First-principles data

1. zinc-blende CdSe in F4̄3m: full matrix elements in PBEsol, on HSE06's bands full-matrix-element hole mobility 64 cm² V⁻¹ s⁻¹